* Ag6Mo10O33 (P-1), S on O's site, site 2i at 0.04 0.62 0.63, in equilibrium with the phases into which the crystal would decompose: r2SCAN with HSE06 band edges (remark: further charges may be stable) E_f(q = +2, E_F = E_VBM) 3.03 eV, E_f(q = +1, E_F = E_VBM) 3.34 eV, E_f(q = 0, E_F = E_VBM) 4.15 eV
* Dion–Jacobson layered perovskite CsBiNb2O7, (100) surface, terminated by half a layer of Cs over O, from the bulk band edges: r²SCAN surface ionization potential (IP) 4.18 eV
* In31TiO32 (I4mm): r²SCAN enthalpy of formation -1.57 eV per atom
* orthorhombic Na3BrI2 (Imm2): TASK (remark: doubtful) hole effective mass (harmonic mean over directions) 2.330 m0
* cubic ordered AlSb0.25As0.75 (P-43m), vacant Al site: r2SCAN+rVV10 with HSE06 band edges (remark: further charges may be stable) (3+/1+) level relative to the valence band maximum 0.41 eV, (3+/1+) level's depth below the conduction band minimum 0.95 eV, (1+/1-) level relative to the valence band maximum 0.48 eV, (1+/1-) level's depth below the conduction band minimum 0.87 eV, (1-/2-) level relative to the valence band maximum 0.98 eV, (1-/2-) level's depth below the conduction band minimum 0.38 eV
* trigonal LaMg2Sb2 (P-3m1): r2SCAN+rVV10 B_0 54 GPa
* orthorhombic FeZn5 (Cmmm): r²SCAN shear modulus G 58.6 GPa, Young's modulus of elasticity 149 GPa, Poisson's ratio (μ) 0.27, crystal density 7.91 g/cm3, K 109 GPa, A_U 0.40
* rhombohedral ErOF: PBEsol cell parameter a 3.761 Å, cell parameter along the c axis 18.77 Å, crystal density 8.764 g/cm3, average nearest-neighbor distance 2.294 Å, shortest O–X distance (X in the first shell) 2.241 Å, maximum first-shell bond length around oxygen 2.242 Å [measured: a = 3.782, c = 18.81 Å (rhombohedral, hexagonal axes); ErOF (phase not stated): density = 8.65 g/cm³]
* orthorhombic Ba4Sc2Hf2O11 (Ima2): r²SCAN magnetic moment 0.00 μB per atom
* triclinic NaBi3V2O10 (P1): r²SCAN shear modulus G 25.7 GPa, Young's modulus of elasticity 64.5 GPa, Poisson's ratio (μ) 0.25, crystal density 6.30 g/cm3, K 42.3 GPa, A_U 1.7
* tetragonal Hf3Ru2Ag (P4/mmm): r²SCAN reflectance (λ = 450 nm) 43 %, reflectance (λ = 550 nm) 50 %, reflectance (λ = 633 nm) 53 %, reflectance (λ = 650 nm) 53 %
* monoclinic K2LiBO3 (C2): r²SCAN mean Bader charge on potassium atoms 0.84 e, mean Bader charge on lithium atoms 0.88 e, mean Bader charge on boron atoms 2.37 e, mean Bader charge on oxygen atoms -1.64 e
* crystalline NbVN2 on amorphous HfO2: r²SCAN (remark: a learned potential made the glass) work function Φ of the detached electrode 3.109 eV, work of adhesion W_ad for rigid separation 1.944 J/m²
* tetragonal NiPd5P (P4/mmm), (111) surface: r²SCAN γ_surf 1.53 J/m²
* PdSi on Si(100), with Mg segregation: r²SCAN interface energy 0.86 J/m²
* RuGa3 (P42/mnm), electrons: HSE06 + spin-orbit coupling max. power factor/τ (Seebeck magnitude ≥ 100 μV/K, T = 300 K) 5.8 ×10¹⁰ W/(m K² s)
* rhombohedral In6WO12 (R-3): HSE06 theoretical direct gap E_g^dir 3.72 eV, theoretical SOC-corrected band gap 3.70 eV, theoretical lowest direct bandgap including spin-orbit interaction 3.72 eV
* UScTc2 (P4/mmm): r²SCAN magnetic moment 0.06 μB per atom
* tetragonal Ba2Au4Ga3Si (P-4m2): r²SCAN B_0 69 GPa
* bilayer with MoSeTe on top of MoSi2N4: HSE06 with r2SCAN's spin-orbit shift theoretical band gap of MoSi2N4 2.396 eV, theoretical band gap of MoSeTe 1.592 eV
* monoclinic AgScW2O8 (C2/c): r²SCAN centre of the most intense infrared absorption band 758 cm^-1, IR intensity of the most intense mode 2995 km/mol, total infrared absorption intensity 14547 km/mol, max. polar LO freq. 912 cm^-1
* hexagonal SrCuSn (P-6m2): r²SCAN ε″ (interband, 0.5 eV) 9.0, ε″ (interband, 0.75 eV) 18, ε″ (interband, 1 eV) 16, ε″ (interband, 1.25 eV) 5.3, ε″ (interband, 1.5 eV) 6.1, ε″ (interband, 2 eV) 16
* monoclinic La5YS6 (C2/m): r²SCAN shear modulus G 42.2 GPa, Young's modulus of elasticity 109 GPa, Poisson's ratio (μ) 0.29, crystal density 5.45 g/cm3, K 86.3 GPa, A_U 2.3
* rhombohedral NaBa3TaO6 (R-3c): HSE06 theoretical direct gap E_g^dir 4.93 eV, theoretical SOC-corrected band gap 4.93 eV, theoretical lowest direct bandgap including spin-orbit interaction 4.93 eV